Calculations on K5Bi4InSe2S8 (R-3m) with r²SCAN+rVV10 yield a ρ of 4.83 g/cm3, a formation energy with respect to competing phases of 15 meV/atom and a cohesive energy of the solid of 3.35 eV/atom.
With r²SCAN+rVV10, we obtain for a-Zr0.94Sc0.06O1.97 (remark: a learned potential made the glass) a mass density of 5.43 g/cm3.
Calculations on ordered MgSn0.5Si0.5P2 (I-4) with r²SCAN yield a ρ of 2.90 g/cm3, a formation energy with respect to competing phases of 4 meV/atom and a cohesive energy of the solid of 3.58 eV/atom.
Calculations on TaNb4B6 (Amm2) with r²SCAN yield a ρ of 8.65 g/cm3, a formation energy with respect to competing phases of 1 meV/atom, a cohesive energy of the solid of 7.29 eV/atom and a density of states at the Fermi energy of 0.25 per eV per atom.
Calculations on La15MoO16Se3S8Cl (Pm) with r²SCAN yield a ρ of 5.44 g/cm3, a formation energy with respect to competing phases of 104 meV/atom and a cohesive energy of the solid of 6.25 eV/atom.
With r²SCAN, we obtain for Pd7Sb (Fm-3m) a ρ of 11.59 g/cm3, a formation energy with respect to competing phases of 11 meV/atom, a cohesive energy of the solid of 4.14 eV/atom and a density of states at the Fermi energy of 1.22 per eV per atom.
With r²SCAN+rVV10, we obtain for amorphous hafnium silicon zirconium oxynitride (Si/(Hf+Si+Zr) = 0.25, Zr/(Hf+Si+Zr) = 0.13, N/(N+O) = 0.47) (remark: a learned potential made the glass) a mass density of 7.732 g/cm3, a Young's modulus (Y) of 154 GPa, an average coordination number of the cations of 5.45, a mean bond length of 2.062 angstrom and a formation energy of -2.55 eV/atom.
With r²SCAN, we obtain for amorphous Fe0.62B0.26Mo0.12 alloy (remark: a learned potential made the glass) a mass density of 7.62 g/cm3.
Calculations on Li4VS4 (Pnma) with r²SCAN+rVV10 yield a ρ of 2.08 g/cm3, a formation energy with respect to competing phases of 53 meV/atom, a cohesive energy of the solid of 3.95 eV/atom and a density of states at the Fermi energy of 0.15 per eV per atom.
Calculations on PtGeIr2S4 (Cc) with r²SCAN yield a ρ of 9.78 g/cm3, a formation energy with respect to competing phases of 86 meV/atom and a cohesive energy of the solid of 4.94 eV/atom.
Calculations on NF3·3HF (P1) with r²SCAN+rVV10 yield a ρ of 2.03 g/cm3, a formation energy with respect to competing phases of 28 meV/atom and a cohesive energy of the solid of 2.92 eV/atom.
Calculations on NiZr2Te4 (C2/m) (non-spin-polarized) with r²SCAN yield a ρ of 6.74 g/cm3, a cohesive energy of the solid of 4.47 eV/atom and a density of states at the Fermi energy of 0.093 per eV per atom.
Calculations on HfPdCuGa2 (I-4m2) with r²SCAN yield a ρ of 10.18 g/cm3, a mean nearest-neighbour distance of 2.516 angstrom, a lattice parameter a of 3.827 angstrom, a length of lattice vector c of 10.87 angstrom and a mean distance between the gallium site and the 5 closest atoms of 2.435 angstrom.
Calculations on ZrCl2 (P63/mmc) with r²SCAN+rVV10 yield a ρ of 4.19 g/cm3, a formation energy with respect to competing phases of -102 meV/atom and a cohesive energy of the solid of 4.91 eV/atom.
Calculations on YSbO3 (R3m) with r²SCAN yield a ρ of 4.842 g/cm3, a mean nearest-neighbour distance of 2.025 angstrom, a lattice parameter a of 6.222 angstrom, a length of lattice vector c of 7.938 angstrom and a mean distance between the antimony site and the 6 closest atoms of 2.642 angstrom.
With r²SCAN, we obtain for Li4GaGe (Amm2) a ρ of 3.15 g/cm3, a formation energy with respect to competing phases of 21 meV/atom, a cohesive energy of the solid of 2.53 eV/atom and a density of states at the Fermi energy of 0.12 per eV per atom.
Calculations on CaBi2Te4 (R-3m) with vdW-DF-cx yield a ρ of 6.87 g/cm3 and a formation energy with respect to competing phases of 23 meV/atom.
In experiments on SiP (Cmc21), the density is 2.4 g/cm³ (powder). Calculations on SiP (R-3c) with r²SCAN+rVV10 yield a ρ of 2.30 g/cm3, a formation energy with respect to competing phases of 14 meV/atom and a cohesive energy of the solid of 4.34 eV/atom.
With GGA-PBEsol, we obtain for AuNi2 (I4/mmm) a ρ of 13.75 g/cm3, a mean nearest-neighbour distance of 2.484 angstrom, a lattice parameter a of 2.724 angstrom, a length of lattice vector c of 10.23 angstrom and a mean distance between the nickel site and the 12 closest atoms of 2.595 angstrom.
Calculations on amorphous Si49Ta33Mg13Ti5 oxide with a learned potential yield a mass density of 4.122 g/cm3, a number density of atoms of 67.508 atoms/nm³ and an average coordination number of the cations of 4.585.
Experiment gives Mn3Ga (D0_3, Fm-3m) a = 5.91 Å (cubic, out-of-plane parameter, film on V (001)). Experiment gives Mn3Ga (tetragonal, I4/mmm) a density of 7184 kg/m³ (300 K, from X-ray cell). Calculations on Mn3Ga (Fm-3m) with r²SCAN (remark: not the ground state) yield a ρ of 6.664 g/cm3, a mean nearest-neighbour distance of 2.667 angstrom, a lattice parameter a of 6.160 angstrom and a mean distance between the manganese site and the 8 closest atoms of 2.667 angstrom.
Calculations on ScZr2V3N3 (Pmm2) with r²SCAN yield a ρ of 6.08 g/cm3, a formation energy with respect to competing phases of 36 meV/atom, a cohesive energy of the solid of 6.22 eV/atom and a density of states at the Fermi energy of 0.44 per eV per atom.
With r²SCAN+rVV10, we obtain for PrCdPO (R-3m) a ρ of 6.30 g/cm3 and a formation energy with respect to competing phases of -10 meV/atom.
With optB88-vdW, we obtain for DyICl2 (Cmcm) a ρ of 5.35 g/cm3 and a formation energy with respect to competing phases of 35 meV/atom.